DFT results

At the DFT-r2SCAN level, SrGaO(BO3) in Pccn shows a Sr a-axis RMS displacement at 298 K of 0.087 Å, a square root of the b-axis mean-square displacement of Sr at 298 K of 0.096 Å, a u_rms of Sr along c at 298 K of 0.096 Å, a Ga a-axis RMS displacement at 298 K of 0.088 Å, a square root of the b-axis mean-square displacement of Ga at 298 K of 0.095 Å and a u_rms of Ga along c at 298 K of 0.071 Å.